formula; space group; system; functional; magnetic moment [μ_B/atom]
tetragonal Ni9AlSn2; I4/mmm, tetragonal; I4/mmm chemical order, 67% hetero-pairs; GAM; 0.06